Simulation summary

Within SevenNet-l3i5 (machine-learned potential), monoclinic Ti-Mo compound TiMo<sub>3</sub> in P2/m is found to have a min. optical phonon freq. at Γ (imag. as negative) of 126.6 cm⁻¹.

aluminium trichloride in C2/m (-2% biaxial strain in the (001) plane) was studied in PBE+D3(BJ), where its min. optical phonon freq. at Γ (imag. as negative) equals 118.9 cm⁻¹ and its average high-frequency dielectric constant equals 3.170.

Within PBEsol, SrAs2O6 in P-31m is found to have a min. optical phonon freq. at Γ (imag. as negative) of 127.4 cm⁻¹, an average lattice thermal conductivity at 300 K of 11.84 W/m-K, a basal-plane (⊥ c) lattice thermal conductivity at T = 300 K of 14.74 W/m-K, a c-axis phonon thermal conductivity κ<sub>ph</sub> at T = 300 K of 6.022 W/m-K and a direction-averaged lattice contribution to the thermal conductivity at 300 K with every element isotopically pure of 11.88 W/m-K.

cubic SrCl<sub>2</sub> ((001) in-plane biaxial strain of +3%, no out-of-plane cell relaxation) was studied in PET-OMat-S (machine-learned potential), where its min. optical phonon freq. at Γ (imag. as negative) equals 104.2 cm⁻¹.

Within MACE-MPA-0 (machine-learned potential), rock-salt LaTe in Fm-3m (-4.5% biaxial strain in the (111) plane, other dimensions held) is found to have a min. optical phonon freq. at Γ (imag. as negative) of 159.6 cm⁻¹.

tetragonal Hf-Ag compound Hf<sub>2</sub>Ag in I4/mmm (at 1.5 GPa) was studied in MACE-MPA-0 (machine-learned potential), where its min. optical phonon freq. at Γ (imag. as negative) equals 108.5 cm⁻¹.

Within SevenNet-l3i5 (machine-learned potential), cubic ScN (biaxially strained by +0.75% in the (001) plane) is found to have a min. optical phonon freq. at Γ (imag. as negative) of 290.1 cm⁻¹.

TiTaAg2 in P-6m2 was studied in EAM (force field), where its min. optical phonon freq. at Γ (imag. as negative) equals 32.11 cm⁻¹.